Crystal	Symmetry	Method	Result
YMg3Cu3	P63/m	r2SCAN meta-GGA	ρ × λ (worst axis) 19.5 ×10⁻¹⁶ Ω m²
Ti4NbAl	Cmcm	r2SCAN meta-GGA	ρ × λ (worst axis) 80.0 ×10⁻¹⁶ Ω m²
Mg3InTe4	I-42m	r2SCAN+rVV10	ρ × λ (worst axis) 320 ×10⁻¹⁶ Ω m²
Ba3AmTa2O9	P-3m1	r2SCAN meta-GGA	ρ × λ (worst axis) 168 ×10⁻¹⁶ Ω m²; transport spin polarization P_t 100 %